formula & space group & theory & result \\
\hline
Rb2PdI5 & C2/m & r2SCAN+rVV10 & unit cell volume (Z = 4) 1318 Å³ \\
RhNi3Al4 & Im-3m & DFT-LDA & unit cell volume (Z = 2) 190.1 Å³; volume per atom 11.88 Å³ \\
PdRuZrSi$_2$ & No. 119 & DFT-LDA & unit cell volume (10 atoms) 149.8 Å³; volume per atom 14.98 Å³ \\
MgZn3SeTe3 & Amm2 & r2SCAN meta-GGA & unit cell volume (16 atoms) 452.6 Å³ \\
Cs$_5$HF$_4$ & No. 87 & r2SCAN meta-GGA & unit cell volume (20 atoms) 558.0 Å³; volume per atom 27.90 Å³ \\
BiBaO$_2$Cl & No. 63 & r2SCAN+rVV10 & unit cell volume 431.0 Å³; number of formula units Z 4 \\
CdMgSe$_2$ & No. 186 & PET-OMAD-S (machine-learned potential) & unit cell volume 217.3 Å³; number of formula units Z 2 \\
HgPt & No. 12 & r2SCAN meta-GGA & unit cell volume 313.3 Å³; number of formula units Z 8; volume per atom 19.58 Å³ \\
AlPd$_2$Fe$_2$ & No. 166 & EAM (force field) & unit cell volume (hexagonal axes) 203.1 Å³; number of formula units Z 3 \\
MnBaF$_3$ & No. 221 & r2SCAN+U & unit cell volume 86.30 Å³; number of formula units Z 1; volume per atom 17.26 Å³ \\
SnNb & No. 186 & GGA-PBEsol & unit cell volume 201.2 Å³; number of atoms in the cell 8 \\
monoclinic Ga2CuAgTe3Se & Cm & PET-MAD-S 1.6+D3(BJ) (machine-learned potential) & unit cell volume (Z = 2) 432.6 Å³ \\